Within r2SCAN+rVV10, TlIn2PaBr8 (space group P2/m) is found to have a volume of the unit cell of 468.7 Å³, a number of atoms in the cell of 12 and a volume per atom of 39.06 Å³.
Zr2ScN3 (space group Immm) was studied in PBEsol, where its unit cell volume equals 139.0 Å³, its number of formula units Z equals 2 and its volume per atom equals 11.58 Å³.
Within PET-OMat-S (machine-learned potential), ScZnGe (space group P-62m) is found to have a volume of the unit cell (9 atoms) of 160.3 Å³.
BaLuTe2F (space group P4/mmm) was studied in WC, where its conventional cell volume (5 atoms) equals 148.9 Å³.
Within r2SCAN+rVV10, SrSnSe2 (space group P21/c) is found to have a cell volume V (Z = 4) of 469.3 Å³ and a volume per atom of 29.33 Å³.
Within HSE06, Ti5WIn2 (space group I4/mmm) is found to have a unit cell volume of 281.9 Å³ and a number of formula units Z of 2.
Within PBEsol, Ga3AlSb2As2 (space group Cm) is found to have a unit cell volume of 409.9 Å³ and a number of formula units Z of 2.
LiSr3In (space group Cmcm) was studied in r2SCAN+rVV10, where its unit cell volume equals 764.0 Å³ and its number of formula units Z equals 4.
Within PBEsol, Cu3PS2Se2 (space group Fmm2) is found to have a cell volume of 585.0 Å³ and a number of atoms in the cell of 32.
CaMg2P2 (space group P-3m1) was studied in r2SCAN, where its unit cell volume (Z = 1) equals 107.6 Å³ and its volume per atom equals 21.52 Å³.
CuAu-ordered Ga0.5Al0.5As (space group P-4m2) was studied in PBE+D3, where its volume of the conventional unit cell (4 atoms) equals 93.34 Å³.
cubic perovskite BaNbO3 was studied in MACE-MPA-0 (machine-learned potential), where its unit-cell volume (5 atoms) equals 71.52 Å³.
Within LDA, Cu5RuAl6 (space group Cmmm) is found to have a unit-cell volume (Z = 2) of 302.6 Å³.
Within r2SCAN, Ti5Cu (space group Cmmm) is found to have a cell volume V (Z = 2) of 195.8 Å³.
Within rev-vdW-DF2, CdCl2 (space group R-3m) is found to have a unit cell volume (hexagonal axes, 9 atoms) of 225.2 Å³.
Within r2SCAN+rVV10, GdAgHg6Cd4Te4Se8 (space group P1) is found to have a volume of the unit cell (Z = 1) of 743.0 Å³.
Within r2SCAN, Y4MgAg5 (space group P4/mmm) is found to have a unit-cell volume of 228.0 Å³ and a number of atoms in the cell of 10.
1T'-TaTe2 (space group C2/m) was studied in r2SCAN+D3(BJ), where its cell volume equals 477.4 Å³, its number of atoms in the cell equals 18 and its volume per atom equals 26.52 Å³.
Within r2SCAN, Sc3AlCrN5 (space group R3m) is found to have a volume of the unit cell (hexagonal axes) of 305.4 Å³ and a number of formula units Z of 3.
GaAlPSb (space group P3m1) was studied in PBEsol, where its cell volume V equals 97.64 Å³, its number of atoms in the cell equals 4 and its volume per atom equals 24.41 Å³.
Ag2Al (space group C2/m) was studied in r2SCAN, where its cell volume V equals 198.8 Å³ and its number of formula units Z equals 4.
Within PET-OMAD-S (machine-learned potential), Ag11CuSn4 (space group Fmm2) is found to have a volume of the conventional unit cell of 1137 Å³ and a number of atoms in the cell of 64.
Within r2SCAN+rVV10, Ba3YAs3 (space group P21/c) is found to have a unit cell volume (28 atoms) of 1034 Å³.
Within PBEsol, Ba2HgAsP (space group Cmc21) is found to have a conventional cell volume of 607.1 Å³ and a number of atoms in the cell of 20.